Calculated properties

At the r2SCAN level, Cu3AsSe4 (P-43m) (at 0.5 GPa) shows a lowest optical phonon frequency at Γ (imaginary shown as negative) of 61.95 1/cm.
According to Stillinger-Weber (force field), CdZn3TeSe3 (Pm) has a lowest optical phonon frequency at Γ (imaginary shown as negative) of 73.44 1/cm.
According to HSE06, MgHg2ZnS4 (I-42m) has a lowest optical phonon frequency at Γ (imaginary shown as negative) of 37.04 1/cm.
At the PBEsol level, tin silicide (SnSi5) (P3m1) shows a lowest optical phonon frequency at Γ (imaginary shown as negative) of 64.71 1/cm, a mean phonon thermal conductivity κph at a temperature of 300 K of 37.89 W/(m K), a lattice thermal conductivity κ⊥ (normal to c) at 300 K of 46.21 W/(m K), a c-axis κ_lat at 300 K of 21.25 W/(m K) and a Tr(κL)/3 at 300 K with zero isotopic mass variance of 41.28 W/(m K).